According to r²SCAN, Ga5CoSc (P4/mmm) has a resistivity times mean free path along worst axis of 24.1 ×10⁻¹⁶ Ω m².

According to r²SCAN, LaAg3Ga (Cm) has a resistivity times mean free path along worst axis of 25.3 ×10⁻¹⁶ Ω m².

At the r²SCAN level, IrRh5Zr4 (C2/m) shows a resistivity times mean free path along worst axis of 29.0 ×10⁻¹⁶ Ω m².

At the r²SCAN level, Sc5BTe4 (I4/m) shows a resistivity times mean free path along worst axis of 89.2 ×10⁻¹⁶ Ω m².

At the r²SCAN level, PdNi5Ti6 (C2/m) shows a resistivity times mean free path along worst axis of 31.8 ×10⁻¹⁶ Ω m².

At the r²SCAN level, Zr8Ni3Au (C222) shows a resistivity times mean free path along worst axis of 23.8 ×10⁻¹⁶ Ω m².

According to r²SCAN, ZrSc2Si2 (P4/mbm) has a resistivity times mean free path along worst axis of 20.8 ×10⁻¹⁶ Ω m².

According to r²SCAN, Sc2GeAs (Cmcm) has a resistivity times mean free path along worst axis of 55.6 ×10⁻¹⁶ Ω m².